DFT results

[r2SCAN with independent particles and HSE06's gap, at long wavelengths] Ga2 S1 Te1 (space group P3m1, trigonal): IPA birefringence Δn(0) in the static limit = 0.027, static refractive index in the independent-particle approximation = 2.67
[DFT (r2SCAN)] N1 Pt1 Ti2 V1 (space group P4/mmm, tetragonal), under biaxial strain of -1% in the (110) plane: density of states within about 0.2 eV of the Fermi energy = 0.554 states/eV per atom, strain energy = 3.893 meV/atom, average in-plane stress (σxx + σyy)/2 (tensile > 0) = -4.777 GPa
[r2SCAN+D4] Hg1 Mo2 O7 (space group Cmc2_1, orthorhombic): V/N = 13 Å3/atom
[DFT (r2SCAN)] In1 O2 Sn1 (space group R-3m, rhombohedral): shear modulus = 47.3 GPa, tensile modulus = 125 GPa, Poisson's ratio = 0.33, mass per unit volume = 6.98 g/cm3, K = 120 GPa, universal anisotropy index A^U = 1.1
[r2SCAN+U] Np1 O8 Pu1 Sc2 (space group Cmmm, orthorhombic): calculated minimum direct band gap = 1.41 eV, bandgap calculated with spin–orbit coupling (SOC) = 1.16 eV
[DFT (r2SCAN)] Ag1 Au4 Sn3 (space group Pmm2, orthorhombic), +1% strain applied along the [001] axis: V/N = 22 Å3/atom
[r2SCAN+rVV10] amorphous Zr53La47 oxide (remark: a learned potential made the glass; this method failed its lab check; its conductivities tend to be low): AF thermal conductivity at 300 K = 0.798 W/m-K, 300 K thermal diffusivity = 0.354 mm²/s
[r2SCAN + spin-orbit coupling] Cd2 O1 S1 (space group Cm, monoclinic) (remark: The undoped crystal's own electrons and holes change the coefficient by 10 μV/K or more up to 10¹⁸ per cm³ at 600 K and up to 10¹⁹ at 900 K, and the second set's often at heavier doping and lower temperature too. Those values, of which some even have their sign reversed, hang on the gap, and on giving electrons and holes the same relaxation time. r2SCAN usually makes a gap too narrow. HSE06 gives these bands a gap of 1.19 eV): intrinsic Seebeck coefficient along the direction of highest electrical conductivity at 300 K = -340 uV/K, intrinsic Seebeck coefficient along the direction of highest electrical conductivity at 600 K = -154 uV/K, intrinsic Seebeck coefficient along the direction of highest electrical conductivity at 900 K = -94 uV/K, S (undoped, second-best conducting axis, 300 K) = -880 uV/K, S (undoped, second-best conducting axis, 600 K) = -453 uV/K, S (undoped, second-best conducting axis, 900 K) = -317 uV/K
[r2SCAN with HSE06 band edges] Al4 O8 Ti1 (space group C2/m, monoclinic), missing Al atom (V_{Al}), 4i site at (0.46, 0, 0.29), under the growth conditions most favorable for the defect: formation energy E_f of the defect with charge +3 for a Fermi level at the top of the valence band = 2.51 eV, formation energy E_f of the defect with charge -2 for a Fermi level at the top of the valence band = 7.79 eV, formation energy E_f of the defect with charge -3 for a Fermi level at the top of the valence band = 9.86 eV
[r2SCAN+rVV10] film of TbHg(110) [Pm-3m] on K2HgO2(110) [I4/mmm] (remark: this method failed a lab check: work of separation): interfacial work of separation = 2.75 J/m²
[DFT (r2SCAN)] Ac1 Ga1 Pd1 (space group P-6m2, hexagonal): EFG tensor eigenvalue Vzz for Ac = -17.2 ×10²¹ V/m², EFG asymmetry (Ac) = 0.00, EFG tensor eigenvalue Vzz for Pd = 14.1 ×10²¹ V/m², EFG asymmetry (Pd) = 0.00, magnitude of e²qQ/h at the Pd site = 224 MHz, highest NQR transition frequency for Pd = 67.3 MHz
[DFT (r2SCAN)] MnPd7 (space group Fm-3m): EFG tensor eigenvalue Vzz for Mn = 0.00 ×10²¹ V/m²
[DFT (r2SCAN)] Co5 Cu1 Ti6 (space group Cmmm, orthorhombic), under biaxial strain of -1% in the (100) plane: density of states within about 0.4 eV of the Fermi energy = 0.694 states/eV per atom, spin polarization near EF = 44.90 %, largest single-site spin moment (m_max) = 1.411 μB
[DFT (r2SCAN)] Ba3In3Ga8 (space group Immm): average Bader volume of Ba = 26.4 Å3, average Bader volume of In = 27.7 Å3, average Bader volume of Ga = 23.1 Å3
[r2SCAN+rVV10] film of KPrTe2(10-11) [R-3m] on MgPdF6(11-20) [R-3]: interfacial work of separation = 2.75 J/m², minimum distance across the interface d_min = 2.26 Å, interface dipole (ID) = -4.66 eV
[DFT (r2SCAN)] Ru7 W1 (space group P-6m2, hexagonal), at a temperature of 600 K: cubic anharmonic force as a percentage of the harmonic force at classical thermal displacements = 17, percentage contribution of four-phonon processes to the scattering of heat-carrying phonons = 22, 100 × κC/(κP + κC) = 2
[DFT (PBEsol)] Co2 Cu1 O4 Pt1 (space group P2/m, monoclinic), (1,1) superlattice: V/N = 10 Å3/atom
[DFT (r2SCAN)] Zr3FeIr2ZnAl2 (space group Amm2): largest magnetic moment from the spin density integrated over an atomic sphere = 2.32 μB
[r2SCAN + spin-orbit coupling] As1 S3 Sb1 (space group Pnma, orthorhombic), electrons in the conduction band: 600 K Seebeck coefficient when doped to 1e+18 carriers per cubic centimeter = -628 uV/K, 600 K Seebeck coefficient when doped to 1e+19 carriers per cubic centimeter = -431 uV/K, 600 K Seebeck coefficient when doped to 1e+20 carriers per cubic centimeter = -245 uV/K, 600 K Seebeck coefficient when doped to 1e+21 carriers per cubic centimeter = -99 uV/K
[DFT (PBEsol)] Cs1 Li1 Na1 Ni1 O2 (space group I-4m2, tetragonal) (remark: without LO-TO splitting): maximum zone-center phonon frequency (no LO-TO splitting) = 631 cm-1
[DFT (r2SCAN)] As1 Ir1 O6 Zn1 (space group P-31c, trigonal), at a temperature of 600 K: lattice thermal conductivity κL of an individual 100 nm crystallite along the a axis = 3.3 W/m-K, grain-interior phonon thermal conductivity parallel to b at 100 nm grain size = 3.3 W/m-K, intragranular κ_lat along the c axis (grain size 100 nm) = 1.7 W/m-K
[DFT (r2SCAN)] Mo1 Nb4 O13 (space group P1, triclinic): mass per unit volume = 5.14 g/cm3, energy above the lowest-energy combination of other phases = 36 meV/atom, E_coh = 6.47 eV per atom
[DFT (r2SCAN)] Al1 Bi1 Br6 (space group R-3, rhombohedral) (remark: doubtful): direction-averaged hole mass mh (harmonic mean) = 1.130 m0
[hybrid DFT (HSE06)] Al1 Ga3 P4 (space group I-42m, tetragonal), antisite P on the Ga sublattice (P_{Ga}), 2a position with (x, y, z) = (0, 0, 0): (+2/+1) double donor level above the valence band = 1.15 eV, (+2/+1) double donor level below the conduction band = 1.14 eV, (+1/0) donor level above the valence band = 1.32 eV, (+1/0) donor level below the conduction band = 0.97 eV, (0/-1) acceptor level above the valence band = 2.12 eV, (0/-1) acceptor level below the conduction band = 0.16 eV
[HSE06 + spin-orbit coupling] Mg0.25Zn0.75O/ZnO on In0.3125Ga0.6875N(0001) (remark: this method failed a lab check: barrier for holes): valence-band offset (Mg0.25Zn0.75O minus ZnO) = -0.203 eV
[DFT (PBEsol)] Br1 Cs1 I1 Rb1 (space group P4/mmm, tetragonal), -2% strain applied along the [100] axis: strain energy = 0.602 meV/atom, σ (uniaxial, tension positive) = -0.173 GPa
[the study of a defect in DD-RSH-CAM (with r2SCAN's lattice and size correction)] Cd1 Cu2 Se4 Si1 (space group I-42m, tetragonal), H interstitial (H_{i}): EC − ED (DD-RSH-CAM) = 0.72 eV, defect acceptor level above the VBM (DD-RSH-CAM) = 1.39 eV, min(ET − EV, EC − ET) for the deepest defect level in DD-RSH-CAM = 0.72 eV, E_f(H_i⁺) at the VBM (DD-RSH-CAM, relative to H2 gas) = 0.73 eV
[G0W0+BSE] PCl2Br (space group P1): binding energy of the first direct exciton = 0.933 eV, optical gap (lowest bright exciton) = 3.507 eV, real part of the complex refractive index at 589 nm with excitonic effects = 2.006
[DFT (r2SCAN)] La2Pt (space group I4/mcm), on the lattice of La2Ni: density of states within about 0.2 eV of the Fermi energy = 1.012 states/eV per atom, orientationally averaged unscreened plasma frequency = 3.594 eV, unscreened plasma energy in the basal plane = 3.127 eV, ωp ∥ c = 4.382 eV, orientationally averaged ρλ figure of merit = 16.25 10⁻¹⁶ Ω m², (ρλ)_ab = 19.40 10⁻¹⁶ Ω m²
[DFT (r2SCAN)] Au2 La1 (space group I4_1/amd, tetragonal): 450 nm reflectance = 45 %, 550 nm reflectance = 51 %, 633 nm reflectance = 52 %, 650 nm reflectance = 51 %
[DFT (r2SCAN)] YBi3O6 (space group R-3): net magnetization = 0.0 μ_B/atom
[hybrid DFT (HSE06)] K2GaAlF6 (space group R-3): calculated electronic band gap = 5.6 eV